DFT results

r2SCAN meta-GGA predicts that Y2MgAg [P4/mmm] (remark: metallic, and in good metals electrons carry most of the heat) has an electronic thermal conductivity by Wiedemann Franz at 300 K of 18 W/(m K), a bulk over shear modulus of 2.07, a longitudinal sound speed of 4.15 km/s, a transverse sound speed of 2.25 km/s, a mean sound speed of 2.51 km/s, a Debye temperature of 254 K and a minimum lattice thermal conductivity of 0.55 W/(m K).

r2SCAN+rVV10 predicts that C11H10Cl2N4OZn [Fdd2, #43] has a bulk modulus of 16 GPa.

r2SCAN meta-GGA gives La2PdPtGe4 [Amm2, #38] a shear modulus of 45.5 GPa, a Young's modulus of 119 GPa, a Poisson ratio of 0.30, a density of 8.52 g/cm³, a hydrostatic bulk modulus of 100 GPa and a universal anisotropy index of 0.14.

MACE-MPA-0 (machine-learned potential) gives Sn3SeTe2 [C2/c, #15] a volume of 31.0 Å³ per atom.

r2SCAN meta-GGA predicts that Cs3P6N11 [P4132, #213] (at 600 K) has a frequency below which heat is carried (50%) of 68 cm-1 and a frequency below which heat is carried (90%) of 654 cm-1.

r2SCAN+rVV10 gives the (011) facet of Y2TeS2 [Immm, #71] a surface ionization energy of 5.93 eV.

r2SCAN meta-GGA predicts that BaSr14Mg [Amm2] has a shear modulus of 5.5 GPa, a Young's modulus of 14.4 GPa, a Poisson ratio of 0.30, a density of 2.64 g/cm³, a hydrostatic bulk modulus of 11.9 GPa and a universal anisotropy index of 0.81.

HSE06 hybrid DFT predicts that PaTcPO [P4/nmm, #129] has a sizes of the largest moments within atomic spheres (Pa) of 0.50 μB.

r2SCAN with HSE06 band edges predicts that F on S's site in Ag2CdSiS4 [Pmn21] (site 2a at 0 0.39 0.87) has a transition level above valence band (+1/-1) of 1.57 eV and a transition level below conduction band (+1/-1) of 0.63 eV.

r2SCAN with HSE06 band edges gives interstitial Al in Y3AlO6 [Cmc21, #36] (in the growth that favours it most) (remark: further charges may be stable) a formation energy with Fermi level in mid gap of 1.57 eV.

DFT (PBEsol) gives Mg4ZnSe5 [I4/m, #87] a mean electronic relative permittivity of 7.776 and a long-wavelength refractive index (mean over directions) of 2.788.

r2SCAN meta-GGA predicts that Zr2ZnAl3 [R-3m, #166] has a unscreened plasma energy of free electrons of 2.82 eV, a least unscreened plasma energy over polarisations of 2.71 eV, a lowest plasmon of 16.28 eV, a sunlight absorbed by an opaque piece of 45 %, a daylight through a 10 nm film of 19 % and a width of hyperbolic range of 0.00 eV.

HSE06 hybrid DFT predicts that In2Se2S [I41md] has a calculated band gap of 2.33 eV.

r2SCAN meta-GGA gives FeCo7 [Immm, #71] a magnetic moment of 2.03 μB per atom.

HSE06 hybrid DFT predicts that Rb2CuAuO4 [Amm2, #38] has a calculated least direct gap of 2.88 eV, a calculated band gap with spin-orbit coupling of 2.40 eV and a calculated least direct gap with spin-orbit coupling of 2.77 eV.

PET-OMat-S+D3(BJ) (machine-learned potential) predicts that CBrN [Pmmn] (at 6 GPa) has a lowest optical phonon at the zone centre (negative if imaginary) of 86.77 cm⁻¹.

r2SCAN + spin-orbit coupling predicts that TiMn3Rh4 [P4/mmm, #123] has a magnetic anisotropy constant of -2.31 MJ/m³ and a magnetic anisotropy energy of -0.55 meV per magnetic atom.

r2SCAN meta-GGA predicts that BaSrPdO3 [C2/m, #12] has a strongest infrared line of 568 cm-1, a strongest infrared line's intensity of 1293 km/mol, a total infrared intensity of 4075 km/mol and a highest polar longitudinal frequency of 667 cm-1.

r2SCAN+rVV10 predicts that the 119Sn Mössbauer spectrum of K2Th2SnTe6 [C2/m, #12] has an isomer shift against CaSnO3 or SnO2 (Sn) of 3.74 mm/s, a quadrupole splitting (Sn) of 0.26 mm/s, a field gradient Vzz (Sn) of -3.03 ×10²¹ V/m² and a field gradient's asymmetry (Sn) of 0.35.

r2SCAN+rVV10 shifted to the HSE06 gap gives Cs2LiPa2Se6 [C2/m, #12] a refractive index at long wavelengths of 2.47, an electronic permittivity of 6.09, a refractive index at 589 nm of 2.35, a birefringence at long wavelengths of 0.619, a birefringence at 589 nm of 0.437 and an onset of direct absorption at 1 per μm of 1.07 eV.

r2SCAN+U predicts that MnSb2O4 [P42/mbc] (at 300 K) has a median free path (heat carriers) of 16 nm, a median speed (heat carriers) of 1.9 km/s and a median lifetime (heat carriers) of 9.8 ps.

r2SCAN+rVV10 predicts that Rb3AlAs2 [Ibam, #72] has an electron density of states mass of 0.19 m_e, an effective density of conduction states at 300 K of 2e+18 per cm³, a distance to the next conduction band of 1.28 eV, a hole mass of 0.96 m_e, a hole density of states mass of 1.4 m_e and an effective density of valence states at 300 K of 4e+19 per cm³.

r2SCAN meta-GGA predicts that YSc3C2S2 [P3m1, #156] has an energy above hull of 40 meV/atom, a cohesive energy of 6.18 eV/atom and a density of 3.97 g/cm³.

r2SCAN+U+rVV10 gives NiWO4 [P21/c, #14] a shear modulus of 95 GPa and a Young's modulus of 244 GPa.